Computed values

[r2SCAN + SOC] ordered Ba0.5Sr0.5TiO3 (P4/mmm, tetragonal): spin splitting of the valence band = 0.00 meV, k-linear spin-splitting coefficient of the valence band = 0.00 eV Å, spin-splitting energy ΔE (CB) = 0.00 meV, coefficient α of the linear-in-k spin splitting in the conduction band = 0.00 eV Å
[PET-MAD-S 1.6 (machine-learned potential)] TaTi2Mo13 (P4/mmm): c44 = 72.74 GPa, Poisson's ratio (Hill) = 0.291, longitudinal sound velocity vl (polycrystalline) = 5.372 km/s, shear sound speed (polycrystalline) = 2.917 km/s, Debye temperature derived from elastic moduli = 386.1 K